Simulation summary

## Ra2ZnBi2 in Ibam
r²SCAN+rVV10 results
magnetic moment: 0.00 μB/formula unit